DFT results

Crystal; Symmetry; System; Functional; Remark; Result; experiment
CsSn₂Cl₅; #140; -; r2SCAN+rVV10; -; "mean Bader charge (Cs) 0.87 e; mean Bader charge (Sn) 1.32 e; mean Bader charge (Cl) -0.70 e"; -
LiAc₂NpS₅; #36; -; DFT (r2SCAN); -; net moment 0.0 μB per atom; -
NaF(100) covered by MoP₂(010); -; -; r2SCAN+rVV10; -; "shortest distance across 3.07 Å; interface dipole 0.40 eV"; -
Fe2CoAl2B2; Cmmm; -; DFT (r2SCAN); -; largest spin moment within a sphere 1.82 μB; -
Pd4Ag2AlZn; P4/mmm; -; DFT-PBEsol; -; "density of states within about 0.2 eV of the Fermi level 0.266 states/eV per atom; shear modulus (Hill average) 57.32 GPa; Young's modulus (Hill average) 153.6 GPa; elastic constant C11 227.6 GPa; elastic constant C12 109.9 GPa; elastic constant C13 143.0 GPa"; -
Tl₂Mn₂SnS₆; #12; -; DFT (r2SCAN); -; net moment 0.7 μB per atom; -
K₃Cu₂PdF₉; #123; -; DFT (r2SCAN); -; "energy above hull 26 meV/atom; cohesive energy 3.76 eV/atom; density 4.16 g/cm³"; -
Ba₃W₂O₉; #167; Na substituting for Ba (NaBa), 1 out of 6; PBEsol+SOC; -; "net spin moment of the cell 0.999 μB; largest spin moment on one atom 0.502 μB; largest orbital moment on one atom, in size 0.010 μB"; -
MgF₂ (magnesium difluoride); #60; 300 K; DFT (r2SCAN); -; "lattice thermal conductivity (a) 12 W/(m K); lattice thermal conductivity (b) 14 W/(m K); lattice thermal conductivity (c) 17 W/(m K)"; MgF2 (P42/mnm): thermal conductivity = 21 W/(m K) (single crystal, in the basal plane), thermal conductivity = 30 W/(m K) (single crystal, along c)
TcI₃ (technetium(III) iodide); #59; gap: HSE06, wavelength: 589, thickness: 30; r2SCAN+rVV10 with independent particles and HSE06's gap, at long wavelengths; -; "long-wave refractive index by independent particles 2.86; long-wave birefringence by independent particles 0.659"; -
Lu3Si5 on AlSb(110); -; -; r2SCAN with HSE06 band edges; "this method failed a lab check: a barrier's change between two contacts on one III–V crystal; this method failed a lab check: a barrier's change between two nitrides or other such compounds on Si or Ge"; "electron barrier 0.80 eV; hole barrier 0.77 eV"; -
ScZrIrPd; #216; -; DFT (r2SCAN); -; states at Fermi level with spin-orbit coupling 0.60 per eV per atom; -
C7H11O15S2Sc3; P-1; -; r2SCAN with spin–orbit coupling; -; "valence spin splitting 0.00 meV; valence spin splitting coefficient α 0.00 eV Å; conduction spin splitting 0.00 meV; conduction spin splitting coefficient α 0.00 eV Å"; -
In₂Ga₂SSe₃; #6; sheet, 1 monolayer; r2SCAN+D3(BJ); doubtful; surface electron affinity 4.2 eV; -
EuSn2I6; R-3m; -; r2SCAN+rVV10 shifted to the HSE06 gap; -; "refractive index at long wavelengths 2.23; electronic permittivity 4.99; refractive index at 589 nm 2.35; birefringence at long wavelengths 0.070; birefringence at 589 nm 0.096; onset of direct absorption at 1 per μm 2.68 eV"; -
Hf₄MoC₄; #87; -; PBEsol+DMFT at 600 K with a fixed double counting, paramagnetic; -; "paramagnet's gap by DMFT 0.0 eV; mass enhancement by DMFT 1.08; electronic heat capacity coefficient γ by DMFT, per formula unit 9.3 mJ/(mol K²); largest instantaneous local moment along one axis by DMFT 1.77 μB; paramagnet's largest lasting local moment along one axis by DMFT 0.20 μB"; -